formula  symmetry  functional  result
BaMgRh  P4/nmm  DFT-r2SCAN  energy above hull (E_hull) 54 meV atom⁻¹; atomization energy per atom 3.36 eV atom⁻¹; density of states at the Fermi energy 0.54 per eV per atom; band value of the electronic specific heat coefficient 3.81 mJ/(mol K²); D_calc 5.58 g/cc
Cu4CrTe4  I-42m  DFT-r2SCAN  energy above hull (E_hull) 85 meV atom⁻¹; atomization energy per atom 3.25 eV atom⁻¹; density of states at the Fermi energy 0.42 per eV per atom; band value of the electronic specific heat coefficient 9.00 mJ/(mol K²); D_calc 6.44 g/cc; DFT+SOC formation energy -0.114 eV atom⁻¹